Simulation summary

KMgAs (P4/nmm) was studied in GGA-PBEsol, where its lowest q = 0 optical phonon frequency ν_opt (minus sign if imaginary) equals 100.1 cm^-1, its mean κ_lat (T = 300 K) equals 3.833 W/(m·K), its phonon thermal conductivity κph in the plane normal to c at 300 K equals 4.948 W/(m·K), its c-axis lattice thermal conductivity at 300 K equals 1.604 W/(m·K) and its average lattice thermal conductivity of the isotopically pure crystal at 300 K equals 3.902 W/(m·K).
Cu3Te2Se (Pmmn) was studied in r²SCAN+rVV10, where its volumetric mass density equals 6.83 g cm⁻³, its energy relative to competing phases equals 13 meV atom⁻¹, its cohesion energy equals 3.45 eV/atom and its density of states at the Fermi energy equals 0.33 per eV per atom.
Within r²SCAN+U, Sc2MoO6 (P321) is found to have a G of 71.1 GPa and a Young modulus of 187 GPa.
GaAl2PAs2 (P3m1) (+1% uniaxial strain along [0001]) was studied in GGA-PBEsol, where its a-axis length equals 3.956 Å, its c equals 9.795 Å, its volumetric mass density equals 3.809 g cm⁻³, its ⟨dNN⟩ equals 2.417 Å, its smallest first-neighbour distance of aluminum equals 2.387 Å and its largest Al–ligand distance in the first coordination shell equals 2.472 Å.
Sc3FeAl3Si2 (P-62m) (no spin) was studied in r²SCAN, where its G equals 88 GPa and its Young modulus equals 210 GPa.
Within GGA-PBE, the (010) surface of Pt2GeSi (P2_1/m) (5.5-Å-thick slab) is found to have a ⟨dNN⟩ of 2.426 Å, a slab thickness d between the centres of the outermost atoms of 3.898 Å and a minimum atomic pair distance r_min of 2.377 Å.
Within r²SCAN+rVV10, BaMo3S3 (P6_3/m) is found to have an atomic volume of 20.3 Å3/atom.
pseudowollastonite-type BaGeO3 was studied in r²SCAN, where its atomic volume equals 18.3 Å3/atom.